When Ir1 O6 Sb2 in P42/mnm, no. 136 is calculated with r²SCAN, the theoretical fundamental gap including spin–orbit effects is 0.00 eV.